When triclinic Cu<sub>2</sub>V<sub>7</sub>S<sub>12</sub> [P-1, No. 2] is calculated with r²SCAN, the site moments (Cu) is -0.11 μB.
We ran r²SCAN on monoclinic TiNi<sub>2</sub>Pt<sub>8</sub> [C2/m, No. 12] and found that its site moments (Ti) is -0.13 μB and its site moments (Ni) is 0.92 μB.
We ran r²SCAN on tetragonal Ta<sub>2</sub>Fe [I4/mmm, No. 139] and found that its site moments (Ta) is -0.26 μB and its site moments (Fe) is 1.80 μB.
We ran r²SCAN on tetragonal Ca<sub>3</sub>LaCo<sub>8</sub>P<sub>8</sub> [P4/mmm, No. 123] and found that its site moments (La) is 0.05 μB.
We ran r²SCAN+U on rhombohedral CsK<sub>2</sub>PuCl<sub>6</sub> [R3, No. 146] and found that its site moments (Pu) is 4.73 μB.
When orthorhombic Ti<sub>3</sub>CrCo<sub>2</sub> [Cmmm, No. 65] is calculated with r²SCAN, the site moments (Cr) is 1.61 μB and the site moments (Co) is 1.31 μB.
When NiCu5Zn4 [P4/mmm] is calculated with r²SCAN, the site moments (Ni) is 0.27 μB.
We ran r²SCAN on rhombohedral Sc<sub>2</sub>Co<sub>2</sub>Ni<sub>15</sub> [R-3m, No. 166] and found that its site moments (Sc) is -0.18 μB and its site moments (Co) is 1.98 μB.